First-principles data

Q: What does r2SCAN meta-GGA give for ZrNiPt2 (space group No. 123)?
A: The ε″ (interband, 0.5 eV) is 4.2, the ε″ (interband, 0.75 eV) is 5.9, the ε″ (interband, 1 eV) is 12, the ε″ (interband, 1.25 eV) is 25, the ε″ (interband, 1.5 eV) is 41 and the ε″ (interband, 2 eV) is 37.

Q: What does r2SCAN meta-GGA give for Ni4Zn (space group No. 166)?
A: The ε″ (interband, 0.5 eV) is 106, the ε″ (interband, 0.75 eV) is 52, the ε″ (interband, 1 eV) is 44, the ε″ (interband, 1.25 eV) is 40, the ε″ (interband, 1.5 eV) is 30 and the ε″ (interband, 2 eV) is 21.

Q: What does r2SCAN meta-GGA give for PtSn (space group No. 62)?
A: The ε″ (interband, 0.5 eV) is 43, the ε″ (interband, 0.75 eV) is 29, the ε″ (interband, 1 eV) is 28, the ε″ (interband, 1.25 eV) is 26, the ε″ (interband, 1.5 eV) is 25 and the ε″ (interband, 2 eV) is 29.

Task: estimate the r2SCAN meta-GGA result for AgTeSe2 (space group I4/mmm).
Answer: ε″ (interband, 3 eV) 1.6 and ε″ (interband, 5 eV) 5.0